First-principles data

Formula & Symmetry & Functional & Result \\
\hline
Cs2S5O16 & P21 & r2SCAN meta-GGA & mean Bader basin volume (Cs) 37.5 Å³; mean Bader basin volume (S) 4.2 Å³; mean Bader basin volume (O) 17.3 Å³ \\
Hf₂Ni₆Al & #164 & r2SCAN meta-GGA & mean Bader basin volume (Hf) 13.2 Å³; mean Bader basin volume (Ni) 14.2 Å³; mean Bader basin volume (Al) 5.8 Å³ \\
K₂MnNp₂Se₆ & #12 & r²SCAN+rVV10 & mean Bader basin volume (K) 22.2 Å³; mean Bader basin volume (Mn) 13.3 Å³; mean Bader basin volume (Np) 20.2 Å³; mean Bader basin volume (Se) 37.5 Å³ \\
MnFeGe & #62 & r2SCAN meta-GGA & mean Bader basin volume (Mn) 11.7 Å³; mean Bader basin volume (Fe) 12.1 Å³; mean Bader basin volume (Ge) 16.2 Å³ \\
GaAl₂As₃ & #9 & r2SCAN meta-GGA & mean Bader basin volume (Ga) 16.5 Å³; mean Bader basin volume (Al) 7.4 Å³; mean Bader basin volume (As) 35.3 Å³ \\
Zr₂Ni₂Cu & #71 & r2SCAN meta-GGA & mean Bader basin volume (Zr) 14.8 Å³; mean Bader basin volume (Ni) 16.2 Å³; mean Bader basin volume (Cu) 15.2 Å³ \\
type-I clathrate Sr₄Si₂₃ & - & r2SCAN meta-GGA & mean Bader basin volume (Sr) 19.9 Å³; mean Bader basin volume (Si) 20.0 Å³ \\
AuIn₅S₈ & #216 & r2SCAN meta-GGA & mean Bader basin volume (Au) 26.1 Å³; mean Bader basin volume (In) 16.1 Å³; mean Bader basin volume (S) 26.6 Å³ \\